Computed values

- AgCaSTe2Y (Cmcm, #63): r2SCAN+rVV10 Ag 4d electron count per atom (filled states) 9.8, occupied Ag 4d band centre relative to the VBM -4.52 eV, Y 4d electron count per atom (filled states) 1.9, Te 5s electron count per atom (filled states) 1.8, occupied Te 5s band centre relative to the VBM -10.84 eV, Te 5p electron count per atom (filled states) 4.9
- F-43m AlAs(110) on C2/c Ta2O5(100): r2SCAN+rVV10 with HSE06 band edges VBO (AlAs − Ta2O5) 3.48 eV, CBO (AlAs − Ta2O5) 0.77 eV
- Cd2Pb3S3Se2 (R-3m, #166): hybrid DFT (HSE06) calculated band-gap energy 1.30 eV
- ClGdO4W (C2/m, #12): r2SCAN and HSE06 frequency of the highest polar LO mode 1003 cm-1
- Cd3Mn2SeTe4 (I-4m2), on the lattice of Cd3Zn2SeTe4: DFT-PBEsol softest optical mode frequency at q = 0 (negative if unstable) 26.10 cm-1
- AlO6TiV2 (R3, #146): r2SCAN+U O 2p electron count per atom (filled states) 5.0, occupied O 2p band centre relative to the VBM -5.21 eV
- NiSn2Y3 (Pnma, #62): DFT (r2SCAN) E_above_hull 5 meV/atom, cohesive energy of the solid 4.69 eV/atom, ρ 6.11 g/cm^3, heat of formation with spin-orbit effects included -0.772 eV/atom
- BGaInP3 (P6_3mc, #186), -3% biaxial strain in the (0001) plane: DFT (r2SCAN) a-axis lattice constant 3.615 Å, unit cell dimension c 19.17 Å, ρ 4.413 g/cm^3, avg. NN distance rNN 2.191 Å, smallest first-neighbour distance of gallium 2.284 Å, largest Ga–ligand distance in the first coordination shell 2.298 Å